Calculated properties

According to r²SCAN+U, ZrVO3 [R3c] has a magnetic moment per atom of 0.0 Bohr magnetons per atom.